Calculated properties

MoTiCN in P-3m1, neutral Ti monovacancy (VTi) (next to 6 C), 32-atom cell, from the pure elements by OFR2 (remark: doubtful: it includes the strain energy of another functional's geometry) => formation energy 4.60 eV
Pt3Zr2S5Se5 in P3m1, neutral Zr monovacancy (VZr) (next to 6 S), 45-atom cell, from the pure elements by rVV10 => formation energy 8.03 eV
InGa3Al4P8 in R3m, neutral P vacancy (site 8 of 8), 48-atom cell, from the pure elements by PBEsol => formation energy 2.07 eV
RhVSb in F-43m, neutral vanadium monovacancy (v_V), 24-atom cell, from the pure elements by PBEsol => formation energy -0.23 eV